First-principles data

V5W4Mn (space group No. 123); r²SCAN; mean-field transition temperature TMF 2110 K; paramagnetic Curie temperature θp -2890 K; magnon bandwidth 814 meV
Cs3LiHg2F9 (space group No. 164); r²SCAN; mean-field transition temperature TMF 287 K; paramagnetic Curie temperature θp 262 K; magnon bandwidth 1190 meV
Zr2Mn (space group No. 12); r²SCAN (remark: With all its spins parallel, the crystal lies 10 meV per spin above this order in r2SCAN, which is far less than in the model. So its spins don't follow the model, and none of these values can be relied on); mean-field transition temperature TMF 723 K; paramagnetic Curie temperature θp 424 K; magnon bandwidth 212 meV
Ca2PdNbO6 (space group No. 11); r²SCAN; mean-field transition temperature TMF 92 K; paramagnetic Curie temperature θp -97 K; magnon bandwidth 60 meV; maximum spin-wave velocity 66 km/s; lowest magnon propagation speed 5.0 km/s
ZrTi2AuN (space group P4/mmm); r²SCAN; mean-field transition temperature TMF 185 K; magnon bandwidth 243 meV
Rb2TcI6 (space group No. 225); r2SCAN+rVV10; mean-field transition temperature TMF 32 K; paramagnetic Curie temperature θp -95 K; magnon bandwidth 11 meV; maximum spin-wave velocity 9.3 km/s
Na2Tl2IrO6 (space group No. 12); r²SCAN; mean-field transition temperature TMF 447 K; paramagnetic Curie temperature θp 447 K
KWF5 (space group C2/c); r2SCAN+U; mean-field transition temperature TMF 36 K; paramagnetic Curie temperature θp -35 K; magnon bandwidth 9.4 meV; maximum spin-wave velocity 5.7 km/s; lowest magnon propagation speed 0.19 km/s
TiZn (space group No. 123); r²SCAN; mean-field transition temperature TMF 354 K; paramagnetic Curie temperature θp 271 K; magnon bandwidth 433 meV
tetragonal molybdenum dioxide; r²SCAN; mean-field transition temperature TMF 836 K; paramagnetic Curie temperature θp 836 K; magnon bandwidth 410 meV
Y3IrO7 (space group No. 63); r²SCAN; mean-field transition temperature TMF 96 K; paramagnetic Curie temperature θp -103 K; magnon bandwidth 30 meV; maximum spin-wave velocity 14 km/s; lowest magnon propagation speed 7.0 km/s
Sc8RuGa2 (space group C2/m); r²SCAN; mean-field transition temperature TMF 282 K; paramagnetic Curie temperature θp 282 K; magnon bandwidth 181 meV
ScTi2Pd3 (space group No. 65); r²SCAN; mean-field transition temperature TMF 305 K; paramagnetic Curie temperature θp 124 K; magnon bandwidth 367 meV
La3FeWO6S3 (space group No. 176); r²SCAN; mean-field transition temperature TMF 580 K; paramagnetic Curie temperature θp -438 K; magnon bandwidth 71 meV; maximum spin-wave velocity 29 km/s
V6FeAl (space group No. 200); r²SCAN; mean-field transition temperature TMF 327 K; paramagnetic Curie temperature θp -806 K; magnon bandwidth 212 meV
Ti4CrIr3 (space group P4/mmm); r²SCAN; mean-field transition temperature TMF 503 K; paramagnetic Curie temperature θp 503 K; magnon bandwidth 376 meV
LiMnF5 (space group No. 59); r2SCAN+U; mean-field transition temperature TMF 37 K; paramagnetic Curie temperature θp -38 K; vs experiment: LiMnF5 (phase not stated): Curie-Weiss temperature -10 K
NbCoAs (space group No. 62); r²SCAN; mean-field transition temperature TMF 384 K; paramagnetic Curie temperature θp 384 K
V8Fe (space group I4/mmm); r²SCAN; mean-field transition temperature TMF 465 K; paramagnetic Curie temperature θp -667 K; magnon bandwidth 498 meV
Mn(NH3)2Cl2 (space group No. 12); r2SCAN+U+rVV10; mean-field transition temperature TMF 16 K; magnon bandwidth 1.7 meV
LaCrOS2 (space group No. 62); r²SCAN; mean-field transition temperature TMF 143 K; paramagnetic Curie temperature θp 143 K; magnon bandwidth 40 meV
TcCl2F2 (space group No. 71); r2SCAN+rVV10; mean-field transition temperature TMF 589 K; paramagnetic Curie temperature θp -629 K; magnon bandwidth 61 meV; maximum spin-wave velocity 28 km/s; lowest magnon propagation speed 5.7 km/s
Sc5MgSn3 (space group No. 193); r²SCAN; mean-field transition temperature TMF 611 K; paramagnetic Curie temperature θp 611 K; magnon bandwidth 457 meV
LaCo2Cu (space group R-3m); r²SCAN; mean-field transition temperature TMF 1360 K; paramagnetic Curie temperature θp 1290 K